- ordered Hg0.75Zn0.25S (P-43m, No. 215): r²SCAN+rVV10 mean vibrational wavenumber of the Hg sublattice 56 1/cm, mean vibrational wavenumber of the Zn sublattice 143 1/cm, mean vibrational wavenumber of the S sublattice 250 1/cm
- ordered In0.75Al1.25O3 (Ia-3d, No. 230): r2SCAN meta-GGA mean vibrational wavenumber of the In sublattice 153 1/cm, mean vibrational wavenumber of the Al sublattice 460 1/cm, mean vibrational wavenumber of the O sublattice 480 1/cm
- LaCrSeO6 (P-31c, No. 163): r²SCAN+U mean vibrational wavenumber of the La sublattice 119 1/cm, mean vibrational wavenumber of the Cr sublattice 333 1/cm, mean vibrational wavenumber of the Se sublattice 325 1/cm, mean vibrational wavenumber of the O sublattice 462 1/cm
- MgAlO(PO4) (P21/c): r2SCAN meta-GGA mean vibrational wavenumber of the Mg sublattice 322 1/cm, mean vibrational wavenumber of the Al sublattice 492 1/cm, mean vibrational wavenumber of the P sublattice 663 1/cm, mean vibrational wavenumber of the O sublattice 527 1/cm
- ε-titanium monoxide: r²SCAN+U mean vibrational wavenumber of the Ti sublattice 293 1/cm, mean vibrational wavenumber of the O sublattice 475 1/cm
- Cu3CrSe4 (P-43m): r2SCAN meta-GGA mean vibrational wavenumber of the Cu sublattice 138 1/cm, mean vibrational wavenumber of the Cr sublattice 258 1/cm, mean vibrational wavenumber of the Se sublattice 158 1/cm
- BaAs2P (C2/m, No. 12): r²SCAN+rVV10 mean vibrational wavenumber of the Ba sublattice 82 1/cm, mean vibrational wavenumber of the As sublattice 150 1/cm, mean vibrational wavenumber of the P sublattice 287 1/cm
- MnSe (P63mc): r2SCAN meta-GGA mean vibrational wavenumber of the Mn sublattice 159 1/cm, mean vibrational wavenumber of the Se sublattice 140 1/cm
- TmCoIn5 (P4/mmm, No. 123): r2SCAN meta-GGA mean vibrational wavenumber of the Tm sublattice 98 1/cm, mean vibrational wavenumber of the Co sublattice 169 1/cm, mean vibrational wavenumber of the In sublattice 110 1/cm
- CuGaTeS (I212121): r2SCAN meta-GGA mean vibrational wavenumber of the Cu sublattice 114 1/cm, mean vibrational wavenumber of the Ga sublattice 168 1/cm, mean vibrational wavenumber of the Te sublattice 125 1/cm, mean vibrational wavenumber of the S sublattice 253 1/cm
- defect stannite zinc gallium selenide: r2SCAN meta-GGA mean vibrational wavenumber of the Zn sublattice 146 1/cm, mean vibrational wavenumber of the Ga sublattice 176 1/cm, mean vibrational wavenumber of the Se sublattice 155 1/cm
- AgInTe2 (silver indium telluride) (P-4m2, No. 115): r²SCAN+rVV10 average phonon wavenumber 102 1/cm, ΘD from the first moment of the phonon DOS 195 K, largest phonon DOS gap 0 1/cm, ZPE 18.9 meV atom⁻¹, specific heat capacity at constant volume cV (T = 298 K) 0.204 J g⁻¹ K⁻¹; vs experiment: AgInTe2 (I-42d): Debye temperature 155.9 K (extrapolated to 0 K)
- spinel AgIn5S8: r2SCAN meta-GGA mean vibrational wavenumber of the Ag sublattice 82 1/cm, mean vibrational wavenumber of the In sublattice 116 1/cm, mean vibrational wavenumber of the S sublattice 242 1/cm
- YFeW2O8 (P-1): r²SCAN+U mean vibrational wavenumber of the Y sublattice 187 1/cm, mean vibrational wavenumber of the Fe sublattice 169 1/cm, mean vibrational wavenumber of the W sublattice 187 1/cm, mean vibrational wavenumber of the O sublattice 456 1/cm
- Hg3AsS4Br (P6_3mc, No. 186): r2SCAN meta-GGA mean vibrational wavenumber of the Hg sublattice 58 1/cm, mean vibrational wavenumber of the As sublattice 165 1/cm, mean vibrational wavenumber of the S sublattice 243 1/cm, mean vibrational wavenumber of the Br sublattice 77 1/cm
- CsUO3F (P2_1/m, No. 11): r2SCAN meta-GGA mean vibrational wavenumber of the Cs sublattice 64 1/cm, mean vibrational wavenumber of the U sublattice 146 1/cm, mean vibrational wavenumber of the O sublattice 400 1/cm, mean vibrational wavenumber of the F sublattice 203 1/cm
- helvite (Be3Mn4Si3O12S): r²SCAN+U mean vibrational wavenumber of the Be sublattice 672 1/cm, mean vibrational wavenumber of the Mn sublattice 190 1/cm, mean vibrational wavenumber of the Si sublattice 596 1/cm, mean vibrational wavenumber of the O sublattice 519 1/cm, mean vibrational wavenumber of the S sublattice 241 1/cm
- Sr2HfO4 (P4_2/ncm, No. 138): r2SCAN meta-GGA mean vibrational wavenumber of the Sr sublattice 136 1/cm, mean vibrational wavenumber of the Hf sublattice 170 1/cm, mean vibrational wavenumber of the O sublattice 372 1/cm
- MnRhTeO6 (P-31c, No. 163): r²SCAN+U mean vibrational wavenumber of the Mn sublattice 185 1/cm, mean vibrational wavenumber of the Rh sublattice 261 1/cm, mean vibrational wavenumber of the Te sublattice 227 1/cm, mean vibrational wavenumber of the O sublattice 451 1/cm
- MgGa2Se4 (magnesium gallium selenide) (R-3m, No. 166): r²SCAN+rVV10 mean vibrational wavenumber of the Mg sublattice 243 1/cm, mean vibrational wavenumber of the Ga sublattice 173 1/cm, mean vibrational wavenumber of the Se sublattice 147 1/cm
- PrRhSn (P-62m, No. 189): r2SCAN meta-GGA mean vibrational wavenumber of the Pr sublattice 101 1/cm, mean vibrational wavenumber of the Rh sublattice 111 1/cm, mean vibrational wavenumber of the Sn sublattice 123 1/cm
- Nb4CoP (P4/mcc): r2SCAN meta-GGA mean vibrational wavenumber of the Nb sublattice 168 1/cm, mean vibrational wavenumber of the Co sublattice 220 1/cm, mean vibrational wavenumber of the P sublattice 302 1/cm
- HgSnS (P2_1/m, No. 11): r²SCAN+rVV10 mean vibrational wavenumber of the Hg sublattice 40 1/cm, mean vibrational wavenumber of the Sn sublattice 92 1/cm, mean vibrational wavenumber of the S sublattice 197 1/cm
- samarium aluminate perovskite: r2SCAN meta-GGA mean vibrational wavenumber of the Sm sublattice 139 1/cm, mean vibrational wavenumber of the Al sublattice 436 1/cm, mean vibrational wavenumber of the O sublattice 462 1/cm
- CaAl4Te7 (Pmn21): r²SCAN+rVV10 mean vibrational wavenumber of the Ca sublattice 127 1/cm, mean vibrational wavenumber of the Al sublattice 282 1/cm, mean vibrational wavenumber of the Te sublattice 98 1/cm
- CaIr2O6 (P-31m, No. 162): r2SCAN meta-GGA mean vibrational wavenumber of the Ca sublattice 196 1/cm, mean vibrational wavenumber of the Ir sublattice 192 1/cm, mean vibrational wavenumber of the O sublattice 459 1/cm
- ZnInGaSeS3 (P1, No. 1): r2SCAN meta-GGA mean vibrational wavenumber of the Zn sublattice 144 1/cm, mean vibrational wavenumber of the In sublattice 126 1/cm, mean vibrational wavenumber of the Ga sublattice 182 1/cm, mean vibrational wavenumber of the Se sublattice 155 1/cm, mean vibrational wavenumber of the S sublattice 257 1/cm
- spinel nickel germanate: r²SCAN+U mean vibrational wavenumber of the Ni sublattice 237 1/cm, mean vibrational wavenumber of the Ge sublattice 295 1/cm, mean vibrational wavenumber of the O sublattice 484 1/cm
- SD-Li2PO2N: r2SCAN meta-GGA mean vibrational wavenumber of the Li sublattice 421 1/cm, mean vibrational wavenumber of the P sublattice 617 1/cm, mean vibrational wavenumber of the O sublattice 506 1/cm, mean vibrational wavenumber of the N sublattice 672 1/cm
- Gd2GeO5 (P2_1/c, No. 14): r2SCAN meta-GGA mean vibrational wavenumber of the Gd sublattice 135 1/cm, mean vibrational wavenumber of the Ge sublattice 303 1/cm, mean vibrational wavenumber of the O sublattice 427 1/cm
- BaLu2O4 (Fd-3m, No. 227): r2SCAN meta-GGA mean vibrational wavenumber of the Ba sublattice 116 1/cm, mean vibrational wavenumber of the Lu sublattice 131 1/cm, mean vibrational wavenumber of the O sublattice 382 1/cm
- Ni3Sn-type LaAl3 (P63/mmc): r2SCAN meta-GGA mean vibrational wavenumber of the La sublattice 112 1/cm, mean vibrational wavenumber of the Al sublattice 232 1/cm